Calculated properties

We ran DFT (r2SCAN) on orthorhombic Mg$_{2}$Ga$_{6}$Sn (space group Imm2) (remark: metallic, and in good metals electrons carry most of the heat) and found that its B/G is 2.55, its longitudinal sound velocity v$_{L}$ is 3.97 km/s, its transverse acoustic velocity is 2.02 km/s, its average sound velocity is 2.26 km/s, its Debye characteristic temperature is 248 K and its minimum lattice thermal conductivity κ$_{min}$ is 0.60 W/(m K).
When Li substituting for Ca (Li$_\text{Ca}$) in monoclinic CaTa$_{2}$O(P$_{4}$O$_{13}$)(P$_{2}$O$_{7}$) (space group C2/m) is calculated with r²SCAN with HSE06 band edges (remark: further charges may be stable), the photoluminescence linewidth at room temperature for recombination of a conduction-band electron with the defect in charge state 0 is 0.92 eV.
When electrons in C10H8AgClN2 (space group C2/c) is calculated with r²SCAN with spin–orbit coupling (remark: The undoped crystal's own electrons and holes change the coefficient by 10 μV/K or more up to 10¹⁸ per cm³ at 900 K, and the second set's often at heavier doping and lower temperature too. Those values hang on the gap, and on giving electrons and holes the same relaxation time. r2SCAN usually makes a gap too narrow. HSE06 gives these bands a gap of 2.67 eV; The electrons are so heavy that they may hop rather than move in bands, which the calculation assumes), the thermoelectric power (TEP) at room temperature with doping of 1e+18 per cubic centimetre is -744 μV/K, the thermoelectric power (TEP) at room temperature with doping of 1e+19 per cubic centimetre is -546 μV/K, the thermoelectric power (TEP) at room temperature with doping of 1e+20 per cubic centimetre is -348 μV/K and the thermoelectric power (TEP) at room temperature with doping of 1e+21 per cubic centimetre is -155 μV/K.
We ran DFT (r2SCAN) on NbIn2 (space group P4/mmm) and found that its ρλ product along the least favorable axis is 83.7 ×10⁻¹⁶ Ω m².